Calculated properties

Crystal  Symmetry  Case  Method  Remark  Result
gamma-germanium(IV) nitride  Fd$\bar{3}$m  S$_{N}$  r2SCAN with HSE06 band edges  further charges may be stable  zero-phonon line (ZPL) for hole capture at q = -1 2.91 eV; relaxation energy for hole capture in charge state -1 0.76 eV; mean phonon energy ħω for hole capture at q = -1 63 meV; lower bound on the Huang–Rhys factor S for hole capture in charge state -1 11.9; classical activation barrier to radiationless hole capture at a centre of charge -1 1.54 eV; emission peak energy for radiative hole capture in charge state -1 2.16 eV
SrGeO3  P-1  F on O's site, site 2i at 0.04 0.41 0.4  r2SCAN with HSE06 band edges  -  zero-phonon line (ZPL) for hole capture at q = -1 3.43 eV; relaxation energy for hole capture in charge state -1 1.70 eV; mean phonon energy ħω for hole capture at q = -1 43 meV; lower bound on the Huang–Rhys factor S for hole capture in charge state -1 39.8; classical activation barrier to radiationless hole capture at a centre of charge -1 0.44 eV; emission peak energy for radiative hole capture in charge state -1 1.73 eV
Ac$_{2}$Cs$_{2}$Se$_{6}$Zr  C2/m  Ac$_{Cs}$  r2SCAN+rVV10 with HSE06 band edges  further charges may be stable  zero-phonon line (ZPL) for hole capture at q = +1 2.09 eV; relaxation energy for hole capture in charge state +1 0.45 eV; mean phonon energy ħω for hole capture at q = +1 18 meV; lower bound on the Huang–Rhys factor S for hole capture in charge state +1 24.4; classical activation barrier to radiationless hole capture at a centre of charge +1 1.51 eV; emission peak energy for radiative hole capture in charge state +1 1.64 eV
CaV2O6  C2/m  Li on Ca's site  r2SCAN with HSE06 band edges  further charges may be stable  zero-phonon transition energy for electron capture by the q = 0 defect 3.45 eV; Franck–Condon shift for electron capture at charge 0 0.92 eV; average phonon energy ⟨ħω⟩ for electron trapping at a defect of charge 0 71 meV; lower limit of the Huang-Rhys parameter for electron capture at q = 0 12.9; classical activation energy for non-radiative electron capture by a centre of charge 0 1.72 eV; luminescence band maximum for radiative capture of an electron by the defect with charge 0 2.52 eV